Simulation summary

MgPdZn2 (I4/mmm) | DFT-r2SCAN | unscreened plasma energy of free electrons: 6.81 eV | least unscreened plasma energy over polarisations: 5.23 eV | lowest plasmon: 13.86 eV | plasmonic quality −ε1/ε2 at 633 nm: 0.30 | sunlight absorbed by an opaque piece: 33 % | daylight through a 10 nm film: 21 %
Sr3Al2P4 (C2/c) | TASK | calculated excess of the least direct gap over the band gap in TASK: 0.00 eV
NiCo5Ge3 (P63/mcm) | MS-B86bl (remark: doubtful: the run may have ended in a false, metastable or unconverged electronic or spin state) | density of states within about 0.4 eV of the Fermi level: 0.756 states/eV per atom | spin polarisation near the Fermi level: -3.06 % | largest spin moment on one atom: 1.198 μB
ScAsS4 (P-1) | r²SCAN+rVV10 (remark: the crystal is unstable) | energy to give off solid S: -0.60 eV per S atom
BaSeS2 (P-421m) | r²SCAN and r²SCAN+rVV10 (remark: signs depend on the cell's orientation) | ions' part of the Pockels coefficient (r63): 0.78 pm/V | ions' part of the Pockels coefficient (r41): 0.46 pm/V
Sc2InAl (Cmmm) | DFT-r2SCAN | plasma frequency: 3.78 eV | rms Fermi velocity: 4.58 ×10⁵ m/s | resistivity times mean free path: 17.7 ×10⁻¹⁶ Ω m² | lowest plasma frequency: 3.72 eV | highest plasma frequency: 3.82 eV | resistivity times mean free path along best axis: 17.1 ×10⁻¹⁶ Ω m²
NiCu8Au2 (C2/m) | DFT-r2SCAN | formation energy: 0.01 eV/atom
lanthanum oxycarbonate (La2O2(CO3)) (Ama2), p-type conduction | r²SCAN + spin-orbit coupling | highest power factor over relaxation time (300 K): 12 ×10¹⁰ W/(m K² s) | highest power factor over relaxation time (600 K): 22 ×10¹⁰ W/(m K² s) | highest power factor over relaxation time (900 K): 27 ×10¹⁰ W/(m K² s)
Be/InAlAs2(001) | r²SCAN with HSE06 band edges (remark: this method failed a lab check: a barrier's change between two contacts on one III–V crystal; this method failed a lab check: a barrier's change between two nitrides or other such compounds on Si or Ge) | electron barrier: 0.38 eV | hole barrier: 0.98 eV
KAuUTe3 (Cmcm) | r²SCAN+rVV10 | electron density of states mass: 2.9 m_e | effective density of conduction states at 300 K: 1.3e+20 per cm³ | distance to the next conduction band of its spin: 0.15 eV | hole mass: 4.3 m_e | hole density of states mass: 8.2 m_e | effective density of valence states at 300 K: 5.9e+20 per cm³
NiGeP3 (Cc) | DFT-r2SCAN | absorption of a small sphere in water (400 to 700 nm): 11 μm²/μm³ | absorption of a small sphere in water (700 to 1350 nm): 6.9 μm²/μm³
Pb3GeS2Se2 (Cmmm) | PET-OMat-S (machine-learned potential) | formation energy: -0.44 eV/atom
Pt(HF2)F4 (C2/m) | r²SCAN+rVV10 | largest spin moment within a sphere: 0.36 μB
CaNiO3 (Pm-3m) | DFT-HSE06 (remark: doubtful) | density of states within about 0.2 eV of the Fermi level: 0.335 states/eV per atom | shear modulus (Hill average): 57.16 GPa | Young's modulus (Hill average): 152.8 GPa | elastic constant C11: 226.0 GPa | elastic constant C12: 120.3 GPa | elastic constant C44: 60.23 GPa
Fm-3m BaF2(111) on Fd-3m C(111) | r²SCAN+rVV10 | shortest distance across: 1.52 Å
Ca4Nb2O9 (P21/c), O vacancy, site 4e at 0.48 0.21 0.22 | DD-RSH-CAM (remark: further charges may be stable) | transition level above valence band (+2/+1): 4.80 eV | transition level below conduction band (+2/+1): 1.45 eV | transition level above valence band (+1/0): 5.25 eV | transition level below conduction band (+1/0): 1.01 eV